First-principles data

monoclinic Ga1 In3 Te10 (Cm)
functional: PET-MAD-S 1.6+D3(BJ) (machine-learned potential)
cell volume: 949.1 Å³
number of formula units Z: 2

TaNb3Si4C8 (I-4m2)
functional: PET-OMat-S (machine-learned potential)
conventional cell volume: 399.0 Å³
number of atoms in the cell: 32
volume per atom: 12.47 Å³

monoclinic Br4 Cs2 F2 W1 (C2/m)
functional: r2SCAN+U+rVV10
volume of the unit cell: 535.9 Å³
number of formula units Z: 2

trigonal Al1 B1 Ga4 N6 (P3m1)
functional: PBEsol
unit-cell volume: 123.8 Å³
number of formula units Z: 1

tetragonal Cl1 La1 O4 Sb2 (P4/mmm)
functional: SevenNet-l3i5 (machine-learned potential)
cell volume: 135.6 Å³
number of formula units Z: 1

SbAs3Te6 (Cm)
functional: r2SCAN+rVV10
unit cell volume: 608.8 Å³
number of formula units Z: 2

monoclinic ordered CuInSe1.5S0.5 (C2)
functional: r2SCAN+rVV10
cell volume V (16 atoms): 373.4 Å³
volume per atom: 23.34 Å³

rhombohedral Ag1 Sb1 Se2 (R-3m)
functional: r2SCAN+D4
unit cell volume (hexagonal axes): 281.9 Å³
number of formula units Z: 3

hexagonal Mo2 Nb1 Pt1 S8 (P-6m2)
functional: LDA
unit cell volume (12 atoms): 207.3 Å³
volume per atom: 17.27 Å³

tetragonal Ge1 Li1 Mn2 (P4/nmm)
functional: r2SCAN
volume of the conventional unit cell (8 atoms): 115.8 Å³

YPt2O6 (P-31m)
functional: r2SCAN
cell volume V: 112.8 Å³
number of formula units Z: 1
volume per atom: 12.53 Å³

Mg2AlSn (I4/mmm)
functional: SCAN+rVV10
unit-cell volume: 166.3 Å³
number of atoms in the cell: 8

orthorhombic Sb1 Se4 V1 (Imma)
functional: PBEsol
unit-cell volume (24 atoms): 584.2 Å³
volume per atom: 24.34 Å³

orthorhombic C10H6OS2 (P212121)
functional: r2SCAN+rVV10
volume of the unit cell: 878.6 Å³
number of atoms in the cell: 76

rhombohedral Cl1 Cs1 O3 (R3m)
functional: AM05
unit cell volume (hexagonal axes, Z = 3): 304.4 Å³

orthorhombic ordered Sn0.5Ge0.5Se (Pmn21)
functional: rev-vdW-DF2
unit cell volume: 202.6 Å³
number of atoms in the cell: 8